Calculated properties

When FeAl$_3$O$_6$ [Pm] is calculated with DFT (r2SCAN), the volume of the conventional unit cell is 104.3 Å³ and the number of formula units Z is 1.
When Cs2MnAs2O6 [P21] is calculated with r²SCAN+U, the volume of the unit cell (22 atoms) is 461.3 Å³ and the volume per atom is 20.97 Å³.
When SrCa3Ru2Ga2 [Cm] is calculated with PET-OMAD-S (machine-learned potential), the volume of the conventional unit cell is 925.5 Å³ and the number of formula units Z is 4.
When Sc$_2$O$_2$Se [P-3m1] is calculated with DFT (r2SCAN), the volume of the conventional unit cell is 72.09 Å³, the number of formula units Z is 1 and the volume per atom is 14.42 Å³.
We ran GAM on tetragonal double perovskite Sr$_2$ZnWO$_6$ and found that its unit cell volume (Z = 2) is 262.5 Å³ and its volume per atom is 13.12 Å³.
We ran DFT (r2SCAN) on YTaN$_2$ [P6$_3$/mmc] and found that its conventional cell volume (Z = 2) is 96.40 Å³.
We ran DFT (PBEsol) on Sr$_2$FeH$_6$ [Fm-3m] and found that its unit cell volume is 397.0 Å³ and its number of atoms in the cell is 36.
When B1 NaH is calculated with SevenNet-l3i5 (machine-learned potential), the unit cell volume is 112.3 Å³ and the number of atoms in the cell is 8.
When NaZnHBr$_2$ [Pmmm] is calculated with PBEsol+D3(BJ), the conventional cell volume is 93.94 Å³ and the number of formula units Z is 1.
When wurtzite InN [P63mc] is calculated with GFN1-xTB (tight binding), the volume of the conventional unit cell is 69.66 Å³ and the number of formula units Z is 2.
We ran PET-MAD-S 1.6 (machine-learned potential) on TaTiC$_2$ [P4/mmm] and found that its unit cell volume (Z = 1) is 42.71 Å³.
When Pd$_7$CuP$_2$ [I4/mmm] is calculated with PET-MAD-S 1.6 (machine-learned potential), the unit cell volume is 296.6 Å³ and the number of formula units Z is 2.